{"formula": "Al2 Mn1 S1 Se3", "sg": "P1, no. 1", "xc": "GW (G0W0@r2SCAN)", "computed energy band gap [eV]": 4.10}
{"formula": "Ca1 N2 O2 Zr2", "sg": "Pnma, no. 62", "xc": "rev-vdW-DF2", "V/N [Å³/atom]": 12.8}
{"formula": "La2 O5 Si1", "sg": "C2/c, no. 15", "case": "H interstitial (H_i)", "xc": "r2SCAN with HSE06 band edges", "(-/+) CTL above the VBM [eV]": 3.45, "(-/+) CTL below the CBM [eV]": 2.11}
{"formula": "C3H9ClSi", "sg": "P21/m", "case": "+5.4% shear strain between [001] and [010]", "xc": "HSE06+D3", "electron effective mass m* [m0]": 0.55}
{"formula": "Hf5 N10 Y4(10-2)", "sg": "C2/m, no. 12", "xc": "r²SCAN", "WF [eV]": 2.34}
{"formula": "Lu2N", "sg": "P-3m1", "case": "on the lattice of Y2N", "xc": "HSE06", "electronic DOS in a window of about ±0.2 eV centered on the Fermi energy [states/eV per atom]": 0.747, "mean carrier speed at the Fermi energy [10⁵ m/s]": 3.304}
{"formula": "Ni1 O12 Pu3 Rb2", "sg": "R-3m, no. 166", "xc": "HSE06", "computed direct band gap [eV]": 2.17}
{"formula": "ReClF3", "sg": "P-1", "xc": "r2SCAN+rVV10", "mean net atomic charge of Re from Bader analysis [e]": 2.13, "mean net atomic charge of Cl from Bader analysis [e]": -0.32, "mean net atomic charge of F from Bader analysis [e]": -0.61}
{"formula": "Cs2MnI2Cl4", "sg": "I4/mmm", "xc": "HSE06", "E_form [eV atom⁻¹]": -1.40}
{"formula": "C7H6CuMo2N4O7", "sg": "P-1, no. 2", "xc": "r2SCAN+rVV10", "E_form [eV atom⁻¹]": -0.66}
{"formula": "KRbTe", "sg": "F-43m", "xc": "PBEsol", "lowest ω_opt(Γ) (< 0 if imaginary) [cm⁻¹]": 85.78, "⟨ε_∞⟩": 3.530, "n_avg (long-wavelength limit, mean over directions)": 1.879, "signed birefringence (n_ε − n_ω)": 0.000}
{"formula": "Ca1 O6 Sr5", "sg": "C2/m, no. 12", "xc": "r²SCAN", "high-frequency dielectric constant ε_∞": 3.52, "vibrational part of the static dielectric constant": 14.3, "RI": 1.88, "birefringence": 0.001, "sub-bandgap reflectance": 0.093, "electronic dipole polarizability [Å³ per formula unit]": 21.7}
{"formula": "amorphous SiO (atomic ratio Si:O = 90:10, 2.385 g/cc)", "xc": "r2SCAN+rVV10", "remark": "a learned potential made the glass", "minimum thermal conductivity at 300 K (Cahill-Pohl model) [W/mK]": 1.1, "high-temperature limit of the Cahill-Pohl minimum thermal conductivity [W/mK]": 1.3, "compressional wave velocity [km/s]": 7.62, "transverse sound speed c_T [km/s]": 4.38}
{"formula": "beta-Ga2Se3", "sg": "Cc", "case": "interstitial H", "xc": "rev-vdW-DF2", "net cell magnetic moment change ΔM for one added H atom [μ_B]": 0.00}
{"formula": "Nb3Ir", "sg": "Pm-3n", "case": "Pd substituting for Nb, 1 in 24", "xc": "r2SCAN+rVV10+SOC", "remark": "doubtful: it includes the strain energy of another functional's geometry", "substitutional energy [eV]": 0.64}
{"formula": "modified spinel Zn2SiO4", "case": "-2.4% isotropic strain within the (100) plane", "xc": "HSE06", "computed energy band gap [eV]": 4.38, "observed": "unstrained Zn2SiO4 (willemite, R-3): band gap 5.4 eV"}